Calculated properties

With r2SCAN, we obtain for monoclinic PdPtF$_8$ (space group C2) a conventional cell volume (20 atoms) of 252.4 Å³.
Calculations on orthorhombic InGa$_3$PSb$_3$ (space group Amm2) with r2SCAN yield a conventional cell volume of 447.9 Å³, a number of formula units Z of 2 and a volume per atom of 28.00 Å³.